| Crystal | Space group | Method | Result |
|---|---|---|---|
| AuSCl₃ | C2/c | r²SCAN+rVV10 | unit-cell volume (40 atoms) 1170 Å³; volume per atom 29.25 Å³ |
| SnCaCl₄ | C2/m | hybrid DFT (HSE06) | volume of the unit cell (Z = 2) 406.3 Å³ |